{"formula": "Hf₂ZrN₄", "sg": "Cmcm", "xc": "HSE06 hybrid DFT", "calculated least direct gap [eV]": 0.97}
{"formula": "copper(II) molybdate-III", "xc": "HSE06 hybrid DFT", "calculated least direct gap [eV]": 3.37}